Simulation summary

[r2SCAN+U+rVV10] Cs₄FeO₃ (P1̄): C11 = 48.5 GPa, C12 = 22.9 GPa, C13 = 20.1 GPa, C22 = 50.2 GPa, C23 = 22.8 GPa, C33 = 40.3 GPa
[r2SCAN+U] La₂FePdO₆ (C2/m): C11 = 228 GPa, C12 = 120 GPa, C13 = 142 GPa, C22 = 261 GPa, C23 = 114 GPa, C33 = 241 GPa
[r2SCAN meta-GGA] D0a Cu₃Al: C44 = 37.9 GPa, C55 = 60.2 GPa, C66 = 54.2 GPa
[r2SCAN meta-GGA] Ti3CO (C2/c): C46 = 10.1 GPa
[r2SCAN meta-GGA] V₂RhPd₆ (C2/m): C11 = 251 GPa, C12 = 154 GPa, C13 = 140 GPa, C22 = 259 GPa, C23 = 156 GPa, C33 = 254 GPa
[r2SCAN meta-GGA] CaNbSi₂O₇ (C2): C44 = 75.2 GPa, C55 = 95.3 GPa, C66 = 65.9 GPa, C15 = -21.5 GPa, C25 = 39.3 GPa, C35 = 8.8 GPa
[r2SCAN meta-GGA] LaNiBC (P4/nmm): C11 = 233 GPa, C12 = 106 GPa, C13 = 88.6 GPa, C33 = 241 GPa, C44 = 51.6 GPa, C66 = 91.6 GPa
[r2SCAN meta-GGA] Ti2Nb2C3 (C2/m): C11 = 383 GPa, C12 = 110 GPa, C13 = 154 GPa, C22 = 428 GPa, C23 = 111 GPa, C33 = 449 GPa